Simulation summary

Within PET-OMat-S (machine-learned potential), rhombohedral MgMnRh₂ (R-3m, rhombohedral) is found to have a ΔEf of -0.32 eV/atom.

Within r2SCAN+D3(BJ), trigonal WTi₂S₂Se₄ (P3m1, trigonal) (at the lattice parameters of WMo₂S₂Se₄) is found to have an average distance from each atom to its closest neighbor of 2.480 Å and a Ti-site bond length averaged over the 6 nearest neighbours of 2.507 Å.

Within PET-MAD (a learned potential that was trained on r2SCAN), at its own relaxed structure and not DFT's, NaCl-type hafnium carbide is found to have a volume per atom of 12.5 A^3/atom.

Within r2SCAN+rVV10, hexagonal close-packed argon is found to have an electron effective mass of 0.55 m_0. Measurements on Ar (solid, Fm-3m) find an electron mass of 0.5 m_e (from Wannier series of Xe impurity, impurity exciton spectra).